DFT results

r2SCAN+U+rVV10 gives AsCuO4Pb in P-1, No. 2 a lattice thermal conductivity along a at 300 K by the Boltzmann equation in r2SCAN+U of 2.07 W/(m K), a lattice thermal conductivity along b at 300 K by the Boltzmann equation in r2SCAN+U of 1.72 W/(m K), a lattice thermal conductivity along c at 300 K by the Boltzmann equation in r2SCAN+U of 1.88 W/(m K), a share of the heat-carrying phonons' scattering that is by four-phonon collisions at 300 K by the Boltzmann equation in r2SCAN+U of 12.2 %, a free path beyond which half of the heat is carried at 300 K by the Boltzmann equation in r2SCAN+U of 21.4 nm and a mean lattice thermal conductivity with one isotope of each element at 300 K by the Boltzmann equation in r2SCAN+U of 1.84 W/(m K).

r2SCAN+U predicts that As2BaMn2O9 in C2, No. 5 (remark: without scattering by spins) has a lattice thermal conductivity along a at 300 K by the Boltzmann equation in r2SCAN+U of 3.81 W/(m K), a lattice thermal conductivity along b at 300 K by the Boltzmann equation in r2SCAN+U of 2.60 W/(m K), a lattice thermal conductivity along c at 300 K by the Boltzmann equation in r2SCAN+U of 2.02 W/(m K), a lattice thermal conductivity in its best direction at 300 K by the Boltzmann equation in r2SCAN+U of 3.83 W/(m K) and a mean lattice thermal conductivity with one isotope of each element at 300 K by the Boltzmann equation in r2SCAN+U of 2.81 W/(m K).

r2SCAN+U gives Cu(IO3)2 (copper(II) iodate) in P2_1, No. 4 (remark: without scattering by spins) a lattice thermal conductivity along a at 300 K by the Boltzmann equation in r2SCAN+U of 1.82 W/(m K), a lattice thermal conductivity along b at 300 K by the Boltzmann equation in r2SCAN+U of 1.18 W/(m K), a lattice thermal conductivity along c at 300 K by the Boltzmann equation in r2SCAN+U of 1.73 W/(m K), a lattice thermal conductivity in its best direction at 300 K by the Boltzmann equation in r2SCAN+U of 2.17 W/(m K) and a mean lattice thermal conductivity with one isotope of each element at 300 K by the Boltzmann equation in r2SCAN+U of 1.60 W/(m K).

r2SCAN+U predicts that Ca2CuO3 (dicalcium cuprate) in Immm, No. 71 (remark: without scattering by spins) has a lattice thermal conductivity along a at 300 K by the Boltzmann equation in r2SCAN+U of 8.75 W/(m K), a lattice thermal conductivity along b at 300 K by the Boltzmann equation in r2SCAN+U of 11.35 W/(m K), a lattice thermal conductivity along c at 300 K by the Boltzmann equation in r2SCAN+U of 9.04 W/(m K), a lattice thermal conductivity in its best direction at 300 K by the Boltzmann equation in r2SCAN+U of 11.35 W/(m K) and a mean lattice thermal conductivity with one isotope of each element at 300 K by the Boltzmann equation in r2SCAN+U of 9.84 W/(m K).